Simulation summary

monoclinic SrVSi2O6 (C2/c, monoclinic), at a temperature of 300 K by r2SCAN+U -> intragrain lattice thermal conductivity along a for a grain size of 100 nm 4.8 W m⁻¹ K⁻¹, intragranular κ_lat along the b axis (grain size 100 nm) 3.6 W m⁻¹ K⁻¹, c-axis lattice thermal conductivity of a single 100 nm grain 6.3 W m⁻¹ K⁻¹